We ran HSE06 hybrid DFT on a Bi interstitial in Bi2Mg2Ba in P-3m1, trigonal (remark: further charges may be stable) and found that its transition level above valence band (0/-1) is 0.92 eV and its transition level below conduction band (0/-1) is 0.20 eV. When an Al-on-N antisite defect in B1 AlN is calculated with HSE06 hybrid DFT (remark: further charges may be stable), the transition level above valence band (+4/+3) is 2.40 eV, the transition level below conduction band (+4/+3) is 3.66 eV, the transition level above valence band (+3/+2) is 2.80 eV, the transition level below conduction band (+3/+2) is 3.26 eV, the transition level above valence band (+2/+1) is 2.94 eV and the transition level below conduction band (+2/+1) is 3.12 eV. We ran DD-RSH-CAM on F on Se's site in monoclinic As2Se3 in P21/c (site 4e at 0.13 0.62 0.6) and found that its transition level above valence band (+1/0) is 1.13 eV, its transition level below conduction band (+1/0) is 1.13 eV, its transition level above valence band (0/-1) is 1.54 eV and its transition level below conduction band (0/-1) is 0.72 eV. When Se on In's site in amorphous In2O3 (mean over sites) is calculated with HSE06 hybrid DFT (remark: this method failed its lab check; a learned potential made the glass), the transition level above valence band (+3/+2) is 1.55 eV, the transition level below conduction band (+3/+2) is 0.57 eV, the transition level above valence band (+2/+1) is 0.47 eV, the transition level below conduction band (+2/+1) is 1.65 eV, the transition level above valence band (+3/+1) is 1.01 eV and the transition level below conduction band (+3/+1) is 1.11 eV.